We ran r²SCAN on Co3Ga2Ge (space group Cmmm) and found that its quadrupole coupling size (Ge) is 11.9 MHz and its highest NQR line (Ge) is 1.95 MHz.
When Li2Pd(OH)6 (space group P-3, No. 147) is calculated with r²SCAN+rVV10, the quadrupole coupling size (O) is 7.90 MHz, the highest NQR line (O) is 2.20 MHz, the field gradient Vzz (H) is 3.68 ×10²¹ V/m², the field gradient's asymmetry (H) is 0.08, the quadrupole coupling size (H) is 0.255 MHz and the highest NQR line (H) is 0.196 MHz.
We ran r²SCAN on La2Ir4AlGe3 (space group P-4m2, No. 115) and found that its quadrupole coupling size (Al) is 3.38 MHz and its highest NQR line (Al) is 1.02 MHz.
When ordered Cu2In0.5Ga0.5 (space group C2/m, No. 12) is calculated with r²SCAN, the quadrupole coupling size (Ga) is 42.5 MHz and the highest NQR line (Ga) is 23.7 MHz.
We ran r²SCAN on Ba2MgAg6Ga (space group R-3m, No. 166) and found that its quadrupole coupling size (Ga) is 21.4 MHz and its highest NQR line (Ga) is 10.7 MHz.
When CuNiCoO4 (space group C2/m, No. 12) is calculated with r²SCAN+U, the quadrupole coupling size (Ni) is 5.79 MHz and the highest NQR line (Ni) is 3.11 MHz.
We ran r²SCAN on Mg2Pd8Bi (space group C2/m, No. 12) and found that its quadrupole coupling size (Bi) is 215 MHz and its highest NQR line (Bi) is 35.8 MHz.
We ran r²SCAN on LaAg8Al4 (space group I4/mmm, No. 139) and found that its quadrupole coupling size (Al) is 2.94 MHz and its highest NQR line (Al) is 0.792 MHz.
When CaMg2PtAl3Ge2 (space group Amm2, No. 38) is calculated with r²SCAN, the quadrupole coupling size (Mg) is 4.58 MHz, the highest NQR line (Mg) is 1.37 MHz, the field gradient Vzz (Ge) is 5.70 ×10²¹ V/m², the field gradient's asymmetry (Ge) is 0.72, the quadrupole coupling size (Ge) is 27.0 MHz and the highest NQR line (Ge) is 4.31 MHz.
When Rb2KUCl6 (space group C2/m) is calculated with r²SCAN+U, the quadrupole coupling size (K) is 1.03 MHz and the highest NQR line (K) is 0.519 MHz.
We ran r²SCAN+U on La2CuFeO6 (space group R-3, No. 148) and found that its quadrupole coupling size (O) is 4.71 MHz and its highest NQR line (O) is 1.41 MHz.
When C8H8Cl2CoN2S2 (space group C2/c, No. 15) is calculated with r²SCAN+rVV10, the quadrupole coupling size (Co) is 54.9 MHz, the highest NQR line (Co) is 10.7 MHz, the field gradient Vzz (S) is 17.6 ×10²¹ V/m², the field gradient's asymmetry (S) is 0.48, the quadrupole coupling size (S) is 29.6 MHz and the highest NQR line (S) is 15.4 MHz.
We ran r²SCAN on AgGaGeS4 (space group I-4) and found that its quadrupole coupling size (S) is 21.3 MHz and its highest NQR line (S) is 12.3 MHz.
We ran r²SCAN+rVV10 on Cs2IrI2Cl4 (space group I4/mmm, No. 139) and found that its quadrupole coupling size (I) is 991 MHz, its highest NQR line (I) is 297 MHz, its field gradient Vzz (Cl) is 20.5 ×10²¹ V/m², its field gradient's asymmetry (Cl) is 0.05, its quadrupole coupling size (Cl) is 40.5 MHz and its highest NQR line (Cl) is 20.2 MHz.
When MgRuGa2 (space group P21/c, No. 14) is calculated with r²SCAN, the quadrupole coupling size (Ru) is 58.8 MHz and the highest NQR line (Ru) is 17.6 MHz.
We ran r²SCAN on Sr2MgAu2 (space group P4/mbm, No. 127) and found that its quadrupole coupling size (Mg) is 3.76 MHz and its highest NQR line (Mg) is 1.13 MHz.